Simulation summary

| Compound | Space group | Functional | Result |
|---|---|---|---|
| Mg11Be12Al3Si23P47 | P1 | LAK | volume of the unit cell (96 atoms) 1825 Å³ |
| Cr3Ti5O16 | Cm, #8 | r2SCAN+U | unit cell volume 485.8 Å³; number of formula units Z 2 |
| Y2PbTe | R-3m | r2SCAN+rVV10 | unit cell volume (hexagonal axes, Z = 3) 362.4 Å³; volume per atom 30.20 Å³ |
| AgAu3In | C2/c | PBEsol | unit cell volume 353.0 Å³; number of formula units Z 4; volume per atom 17.65 Å³ |
| indium orthovanadate-V | - | LDA | unit-cell volume (12 atoms) 129.0 Å³ |
| cubic perovskite lead metastannate | - | r2SCAN | cell volume (5 atoms) 67.70 Å³ |
| Ti3MnAl2 | Cmmm, #65 | r2SCAN | volume of the unit cell (Z = 4) 360.2 Å³ |
| Mg3PdCu | P2_13, #198 | r2SCAN+rVV10 | cell volume (Z = 4) 335.2 Å³; volume per atom 16.76 Å³ |